Calculated properties

With r²SCAN with spin–orbit coupling, we obtain for holes in the valence band of Cd₅STe₄ [R3m] (remark: The undoped crystal's own electrons and holes change the coefficient by 10 μV/K or more up to 10¹⁸ per cm³ at 600 K and up to 10¹⁹ at 900 K, and the second set's often at heavier doping and lower temperature too. Those values hang on the gap, and on giving electrons and holes the same relaxation time. r2SCAN usually makes a gap too narrow. HSE06 gives these bands a gap of 0.84 eV) a Seebeck coefficient S at T = 600 K and doping concentration 1e+18 cm⁻³ of 437 μV/K, a Seebeck coefficient S at T = 600 K and doping concentration 1e+19 cm⁻³ of 268 μV/K, a Seebeck coefficient S at T = 600 K and doping concentration 1e+20 cm⁻³ of 122 μV/K and a Seebeck coefficient S at T = 600 K and doping concentration 1e+21 cm⁻³ of 64 μV/K. Calculations on Rh₄Sn₆Sr [I4̄2m] with r²SCAN yield a volume of 21.6 Å³/atom. Calculations on a substitutional bismuth impurity at the lead site in B₄O₇Pb [Pmn2₁] (at the allowed chemical potentials that minimize its formation energy) with r²SCAN with HSE06 band edges (remark: further charges may be stable) yield a formation energy in the +1 charge state with the Fermi level at the valence band maximum of -2.44 eV, a formation energy in the 0 charge state with the Fermi level at the valence band maximum of 1.83 eV and a formation energy in the -1 charge state with the Fermi level at the valence band maximum of 6.82 eV. Calculations on CaS₂Sr [P4/mmm] with r²SCAN yield a magnetic moment per atom of 0.00 Bohr magnetons per atom. Calculations on Bi₄LaPaSr₂ [P2/m] with r²SCAN+rVV10 yield a mean Bader charge on strontium atoms of 1.40 e, a mean Bader charge on lanthanum atoms of 1.55 e, a mean Bader charge on protactinium atoms of 1.66 e and a mean Bader charge on bismuth atoms of -1.50 e. With r²SCAN+rVV10, we obtain for Nb₂NiTe₄ [P3̄m1] a layer exfoliation energy of 23.8 meV/Å² and an exfoliation energy excluding the vdW contribution of 4.01 meV/Å². Calculations on AgTbTe₂ [P4̄2₁m] with r²SCAN+rVV10 yield a cV(298 K) of 0.187 J/(g K). Calculations on B1 OSr (shear strain of +3.6% between the [001] and [110] directions) with GGA-PBEsol yield a lowest zone-centre optic mode frequency (negative when imaginary) of 203.7 1/cm. With r²SCAN, we obtain for AuGeSm [P6₃mc] a minimum gold–germanium bond distance d_min of 2.60 angstrom and a minimum samarium–germanium bond distance d_min of 3.05 angstrom. With r²SCAN, we obtain for Hf₃Sn [I4/mmm] an average interband contribution to Im(ε) in the 800–2500 nm range of 40. With GGA-PBEsol, we obtain for Ti5Mo4Fe [P4/mmm] a near-Fermi-level density of states (DOS, window half-width ≈ 0.2 eV) of 1.310 states/eV per atom. With r²SCAN, we obtain for CuHgLiPbTe₄ [I4̄] a volume of 32.5 Å³/atom.